r²SCAN+U gives RbBiV2O6 (space group P4/mmm) a ρ of 5.46 g/cm^3.
GW (G0W0 from PBE) gives KAuF₆ (space group R3̄m) a calculated smallest valence-to-conduction band gap at the same k-point of 5.908 eV.
r²SCAN predicts that Na9GaS6 (space group I-4) has a cell volume per atom of 22.8 Å³/atom.
r²SCAN predicts that HoThAsSe (space group P4/mmm) has an E_form of -1.77 eV atom⁻¹.